Simulation summary

DFT-r2SCAN gives LaPt3Al2 in No. 63 a modulus of the aluminum nuclear quadrupole coupling e²Qq/h of 6.17 MHz and a frequency of the uppermost Al NQR line of 1.73 MHz. DFT-r2SCAN predicts that Bi2BrF5 in No. 71 has a Bi-site Vzz of 11.8 ×10²¹ V/m², an asymmetry parameter η of the Bi EFG tensor of 0.72, a modulus of the bismuth nuclear quadrupole coupling e²Qq/h of 120 MHz, a frequency of the uppermost Bi NQR line of 19.2 MHz, a Br-site Vzz of -19.9 ×10²¹ V/m² and an asymmetry parameter η of the Br EFG tensor of 0.35. DFT-PBEsol predicts that Cd2HgZnSeS3 in Pmm2 (remark: doubtful) has a low-frequency dielectric constant of 12.7. DFT-r2SCAN predicts that Na2HgF6 in No. 14 (spin polarization neglected) has a crystallographic density Dx of 4.71 g cm⁻³ and a cohesive energy of 2.76 eV atom⁻¹. DFT-r2SCAN gives Rh4SbAs3 in No. 6 an ωp of 2.88 eV, a vF,rms of 3.42 ×10⁵ m/s, a ρ·λ of 23.4 ×10⁻¹⁶ Ω m², an ωp,min of 2.49 eV, an ωp,max of 3.14 eV and a ρλ product along the best axis of 20.5 ×10⁻¹⁶ Ω m². DFT-r2SCAN predicts that Ag8Au4Bi in No. 25 has an ωp of 6.00 eV, a vF,rms of 9.95 ×10⁵ m/s, a ρ·λ of 14.2 ×10⁻¹⁶ Ω m², an ωp,min of 4.60 eV, an ωp,max of 7.06 eV and a ρλ product along the best axis of 9.93 ×10⁻¹⁶ Ω m². DFT-r2SCAN gives La2Mg4PdAg in No. 38 a shortest Mg–Pd distance of 2.81 Å, a shortest Mg–Ag distance of 2.86 Å, a shortest La–Pd distance of 2.94 Å and a shortest La–Ag distance of 3.03 Å. DFT-r2SCAN predicts that AgZrF6 in No. 2 has a band gap pressure coefficient of 35.2 meV/GPa, a computed volumetric deformation potential of the energy gap of -0.35 eV, a computed hydrostatic deformation potential of the lowest direct gap (dE/d ln V) of -0.36 eV, a volume dependence of the magnetic moment, ∂ln m/∂ln V of -0.05 and a modulus of hydrostatic compression of 9.8 GPa. r²SCAN+U shifted to the HSE06 gap gives TlCeMo2O8 in No. 164 a photon energy at which the direct absorption coefficient reaches 1 μm⁻¹ of 5.87 eV, a computed absorption edge offset above Eg of 2.89 eV, a photon energy at which the direct absorption coefficient reaches 10 μm⁻¹ of 6.24 eV, an absorption coefficient at 589 nm from direct transitions of 0.00 per μm and an ideal solar cell efficiency for a 0.5 μm thick absorber with direct absorption only of 0.8 %. HSEsol predicts that a Sb-on-Mg substitution in MgLa2MoO6 in No. 12 (1-in-4 replacement) has an electronic DOS in a window of about ±0.4 eV centered on the Fermi energy of 0.014 states/eV per atom, a total magnetization of the cell of 9 μ_B and a largest local magnetic moment (spin contribution) of 1.711 μ_B. dielectric-dependent PBE0 gives a-Ta0.9Sr0.1O2.35 on top of GaN (remark: a learned potential made the glass) a computed Eg (insulator) of 5.733 eV. r²SCAN+rVV10 gives Ba2Pd6AlB in C2/m an electronic DOS in a window of about ±0.4 eV centered on the Fermi energy of 0.379 states/eV per atom. HSEsol gives AuCu5Ga2 in No. 139 an electronic DOS in a window of about ±0.4 eV centered on the Fermi energy of 0.240 states/eV per atom. DFT-r2SCAN predicts that Rb2LiLa(BO3)2 in P21/c (at 300 K) has a κph ∥ a of 0.87 W m⁻¹ K⁻¹, a κ_lat (b axis) of 0.96 W m⁻¹ K⁻¹ and a κL along c of 1.1 W m⁻¹ K⁻¹. DFT-r2SCAN predicts that Sc3FeGa3Ge2 in No. 189 has a volume dependence of the magnetic moment, ∂ln m/∂ln V of 2.73 and a modulus of hydrostatic compression of 97.8 GPa. DFT-r2SCAN gives Zr4O in Cmce a partial DOS of Zr 4d states at EF per eV and Zr atom of 0.65 and a partial DOS of O 2p states at EF per eV and O atom of 0.029. DFT-r2SCAN gives Li2Mg2NiIrSn2 in No. 115 a dip position in the reflection spectrum of 470 nm and a reflectance at the dip minimum of 32 %. DFT-r2SCAN gives CrCoAs in No. 189 an ωp of 2.47 eV, a vF,rms of 2.70 ×10⁵ m/s, a ρ·λ of 27.3 ×10⁻¹⁶ Ω m², an ωp,min of 2.16 eV, an ωp,max of 3.00 eV and a ρλ product along the best axis of 14.7 ×10⁻¹⁶ Ω m². r²SCAN+rVV10 predicts that cubic ZnSe(100) with an orthorhombic Mg2SiO4(101) overlayer has a work of separation per unit area of 1.28 J/m^2, a shortest film–substrate distance of 1.88 Å and an interface dipole (ID) of -1.43 eV. PET-OMAD-S (machine-learned potential) predicts that In5Ga2Sb3As4 in No. 160 has a lowest zone-centre optic mode frequency (negative when imaginary) of 22.25 cm^-1. DFT-r2SCAN predicts that LiPO3 in No. 14 has a n(P 3p) per atom summed over filled states of 1.1, a normalized first moment of the occupied P 3p projected density of states about the VBM of -5.38 eV, a n(O 2p) per atom summed over filled states of 5.1 and a normalized first moment of the occupied O 2p projected density of states about the VBM of -2.60 eV. DFT-r2SCAN gives YAlSn in No. 109 a crystallographic density Dx of 5.33 g cm⁻³. DFT-r2SCAN gives Sc8CS3 in No. 166 a partial DOS of Sc 3d states at EF per eV and Sc atom of 0.66, a partial DOS of C 2p states at EF per eV and C atom of 0.058 and a partial DOS of S 3p states at EF per eV and S atom of 0.033. DFT-r2SCAN gives Cu2Th3S7 in No. 173 a n(Cu 3d) per atom summed over filled states of 9.6, a normalized first moment of the occupied Cu 3d projected density of states about the VBM of -2.17 eV, a n(Th 6d) per atom summed over filled states of 2.3, a n(Th 5f) per atom summed over filled states of 0.6, a normalized first moment of the occupied Th 5f projected density of states about the VBM of -2.03 eV and a n(S 3p) per atom summed over filled states of 4.6. DFT-r2SCAN predicts that Al on Ga's site next to Zr on Ga's site in beta-Ga2O3 in C2/m has an E_bind for Al_Ga[0] + Zr_Ga[+1] → (Al_Ga–Zr_Ga)[+1] (energy cost of separating the pair) of 0.04 eV. DFT (LDA) gives Cs4HClBr2 in No. 10 (remark: doubtful) a me* of 0.63 m_0. r²SCAN+rVV10 gives SnAs2Te4 in No. 166 a lowest zone-centre optic mode frequency (negative when imaginary) of -43.50 cm^-1. DFT-r2SCAN predicts that DyRhBi in No. 189 has a partial DOS of Dy 5d states at EF per eV and Dy atom of 0.36, a partial DOS of Rh 4d states at EF per eV and Rh atom of 0.56, a partial DOS of Bi 6s states at EF per eV and Bi atom of 0.072 and a partial DOS of Bi 6p states at EF per eV and Bi atom of 0.28. MACE-MPA-0 (machine-learned potential) gives Ni3Pt4Cu in No. 123 a formation energy from the elements of -0.10 eV atom⁻¹. DFT-HSE06 predicts that a C-on-O substitution in RbSn2(PO4)3 in No. 148 (18f (0.04, 0.22, 0.2)) has an E(+2/−1) - E_VBM of 3.30 eV, an E_CBM - E(+2/−1) of 2.40 eV, an E(−1/−2) - E_VBM of 4.74 eV and an E_CBM - E(−1/−2) of 0.96 eV. DFT-r2SCAN gives cristobalite-type PON in No. 24 a C44 of 62.8 GPa, a C55 of 71.8 GPa and a C66 of 53.1 GPa. DFT-r2SCAN predicts that TiNb2Ga2 in No. 127 has a Ti-site Vzz of 1.03 ×10²¹ V/m², an asymmetry parameter η of the Ti EFG tensor of 0.00, a modulus of the titanium nuclear quadrupole coupling e²Qq/h of 6.17 MHz, a frequency of the uppermost Ti NQR line of 1.32 MHz, a Nb-site Vzz of 1.64 ×10²¹ V/m² and an asymmetry parameter η of the Nb EFG tensor of 0.45.